DFT results

According to HSE06, a tungsten dopant on a tantalum site in AlTaO₄ (aluminium tantalate) [No. 12] has a transition level above valence band (+1/0) of 3.78 eV, a transition level below conduction band (+1/0) of 1.96 eV and a transition level above valence band (0/-1) of 5.43 eV.